rock-salt quicklime / PBE0 / formation enthalpy -3.0 eV per atom; vs experimental value: formation enthalpy -152 kcal/mol